Calculated properties

| crystal | space group | theory | result |
|---|---|---|---|
| Ca5Au | No. 62 | r²SCAN | unit cell volume (Z = 4) 879.8 Å³; volume per atom 36.66 Å³ |
| Mo3InSe3 | No. 176 | GGA-PBEsol | unit-cell volume (14 atoms) 296.5 Å³ |